Calculated properties

Compound  Symmetry  Case  Method  Remark  Result
C₁₂H₁₇ClN₂OS  P1̄  -  r2SCAN+rVV10  -  single-crystal elastic constant C44 6.7 GPa; single-crystal elastic constant C55 3.3 GPa; single-crystal elastic constant C66 6.5 GPa; single-crystal elastic constant C14 -0.5 GPa; single-crystal elastic constant C15 -1.3 GPa; single-crystal elastic constant C16 -4.2 GPa
Sr₂GeO₄  Fddd  -  DFT-r2SCAN  -  frequency of the strongest IR mode 685 cm^-1; absolute infrared intensity of the most intense band 609 km/mol; combined IR intensity of all vibrational modes 3583 km/mol; highest LO frequency of the IR-active modes 770 cm^-1
CrB-type NbB  -  +3% shear strain between [001] and [010]  DFT-r2SCAN  -  lowest zone-center optical phonon frequency (negative if imaginary) 221.3 cm^-1
Ga₂Se₂Te  I4₁md  -  WC  -  theoretical energy gap 1.67 eV
YAg₂KBr₆  R3  -  r2SCAN+rVV10  -  theoretical energy gap 2.61 eV
IrPrGe₂  Immm  -  DFT-r2SCAN  -  reflectance at 450 nm 44 %; reflectance at 550 nm 42 %; reflectance at 633 nm 44 %; reflectance at 650 nm 45 %
InK₂CsO₃  C2/m  -  DFT-r2SCAN  -  volume per atom 21.8 Å³/atom
CeBS3  Pna21  (010) surface, ending in S over S  DFT-r2SCAN  -  local magnetic moment of the topmost Ce atoms 1.01 Bohr magnetons
MgCd₂Se₂Te  P3m1  -  DFT-PBEsol  -  volume per atom 29.7 Å³/atom
MnMoTa₄  P4/mmm  -  DFT-r2SCAN  -  single-crystal elastic constant C11 412 GPa; single-crystal elastic constant C12 133 GPa; single-crystal elastic constant C13 153 GPa; single-crystal elastic constant C33 364 GPa; single-crystal elastic constant C44 74.0 GPa; single-crystal elastic constant C66 76.6 GPa
In₂NiGeO₆  R3  neutral Ge_Ni, 40-atom cell  PBEsol+DMFT  -  maximum long-time d-shell magnetic moment in the paramagnetic phase 1.889 Bohr magnetons; instantaneous d-shell moment (maximum over sites) 1.921 Bohr magnetons
Pt₃RhLa₂Ge₄  P4̄m2  -  DFT-r2SCAN  -  Rh magnetic moment 0.35 Bohr magnetons
Ca2MnTaO6  P-1  -  r2SCAN+U  -  single-crystal elastic constant C44 80.1 GPa; single-crystal elastic constant C55 87.9 GPa; single-crystal elastic constant C66 96.5 GPa; single-crystal elastic constant C14 -6.5 GPa; single-crystal elastic constant C15 -5.5 GPa; single-crystal elastic constant C16 1.4 GPa
Sr2IrSi3  Fmmm  (001) surface, ending in half a plane of Sr over 2 Si  DFT-r2SCAN  -  surface energy σ 1.11 J/m2
CaZn₂O₁₀P₂  C2/c  -  DFT-r2SCAN  -  nearest-neighbour O–O distance 1.20 angstrom; NN P–O separation 1.52 angstrom; NN Zn–O separation 1.91 angstrom; NN Ca–O separation 2.25 angstrom
3C-SiC  F-43m  Rh on Si's site  r2SCAN with HSE06 band edges  further charges may be stable  E(+/0) - E_VBM 1.52 eV; E_CBM - E(+/0) 0.71 eV
Ca3MgO4  Pmmm  -  DFT-HSE06  -  theoretical E_g^dir 5.71 eV; theoretical E_gap with SO coupling 5.62 eV
In₂Pd₂Sc  P3̄m1  -  DFT-HSE06  -  formation enthalpy -0.86 eV per atom
Ba₃B₂N₄  P2₁2₁2₁  electrons  r2SCAN + SOC  -  Seebeck coefficient at 300 K and a carrier concentration of 1e+18 cm⁻³ -540 μV/K; Seebeck coefficient at 300 K and a carrier concentration of 1e+19 cm⁻³ -342 μV/K; Seebeck coefficient at 300 K and a carrier concentration of 1e+20 cm⁻³ -155 μV/K
Ga₂TeS₂  Cc  Vac_Te, in the growth that favours it most  r2SCAN+rVV10 with HSE06 band edges  further charges may be stable  defect formation energy E^f for a mid-gap Fermi level 1.99 eV
K2SrInAs2  Pmc21  -  r2SCAN+rVV10  -  EFG tensor eigenvalue V_zz for Sr 6.91 ×10²¹ V/m²; asymmetry parameter of the electric field gradient at Sr 0.15; absolute value of eQV_zz/h at the strontium nucleus 50.9 MHz; highest ν_NQR(Sr) 8.47 MHz; EFG tensor eigenvalue V_zz for In -4.06 ×10²¹ V/m²; asymmetry parameter of the electric field gradient at In 0.89
MnGeO₃ ilmenite  -  -  derived from the RPA on the spins' coupling (on r2SCAN+U's orbitals)  -  RPA energy of the ferromagnetic state relative to the most stable antiparallel order 38 meV per magnetic atom
TlHg₂CsTe₂Se₂  C2  -  DFT-r2SCAN  -  volume per atom 39.2 Å³/atom
NbBiBa₂O₆  R3̄  -  DFT-r2SCAN  -  Bader volume averaged over Ba sites 23.3 Å³; Bader volume averaged over Bi sites 16.8 Å³; Bader volume averaged over Nb sites 8.9 Å³; Bader volume averaged over O sites 14.2 Å³